triclinic Rb3SbH2 (P-1, No. 2)
functional: r2SCAN+rVV10
energy above hull: 26 meV/atom
cohesive energy: 2.01 eV/atom
density: 3.29 g/cm³
formation energy with spin-orbit coupling: -0.350 eV/atom

tetragonal strontium manganese titanium oxide Sr3MnTiO7 (I4mm, No. 107)
functional: r2SCAN+U
energy above hull: 11 meV/atom
density: 5.28 g/cm³

La5O4(TeO3)2Br3 (C2/m)
functional: DFT (r2SCAN)
energy above hull: 0.0 meV/atom
cohesive energy: 5.66 eV/atom
density: 5.66 g/cm³
formation energy with spin-orbit coupling: -2.826 eV/atom

orthorhombic strontium tin arsenide Sr5Sn2As6 (Pbam, No. 55)
functional: r2SCAN+rVV10
energy above hull: 0.0 meV/atom
cohesive energy: 3.79 eV/atom
density: 5.00 g/cm³
formation energy with spin-orbit coupling: -1.099 eV/atom

MgGa2Te4 (I-4)
functional: r2SCAN+rVV10
energy above hull: 0.0 meV/atom
cohesive energy: 3.13 eV/atom
density: 5.01 g/cm³
formation energy with spin-orbit coupling: -0.565 eV/atom

monoclinic cerium indium tin bromide CeInSn2Br8 (P2/m, No. 10)
functional: r2SCAN+U
energy above hull: 55 meV/atom
density: 4.18 g/cm³

tetragonal cesium potassium manganese chloride Cs2KMn2Cl7 (I4/mmm, No. 139)
functional: r2SCAN+U+rVV10
energy above hull: 24 meV/atom
density: 3.22 g/cm³

NaLi2Sb (Fm-3m)
functional: DFT (r2SCAN)
energy above hull: 0.0 meV/atom
cohesive energy: 2.39 eV/atom
density: 3.34 g/cm³
formation energy with spin-orbit coupling: -0.698 eV/atom

Na2NpO2Cl4 (C2/m)
functional: DFT (r2SCAN)
energy above hull: 35 meV/atom
cohesive energy: 4.16 eV/atom
density: 3.65 g/cm³
formation energy with spin-orbit coupling: -2.240 eV/atom

Li3IrO4 (C2/m)
functional: DFT (r2SCAN)
energy above hull: 0.0 meV/atom
cohesive energy: 4.56 eV/atom
density: 6.40 g/cm³
formation energy with spin-orbit coupling: -1.667 eV/atom

trigonal cesium cerium fluoride Cs2CeF6 (P-3m1, No. 164)
functional: DFT (r2SCAN)
energy above hull: 0.0 meV/atom
cohesive energy: 4.79 eV/atom
density: 4.62 g/cm³

C2O2Cl2 (Pbca)
functional: r2SCAN+rVV10
energy above hull: 167 meV/atom
cohesive energy: 4.62 eV/atom
density: 2.02 g/cm³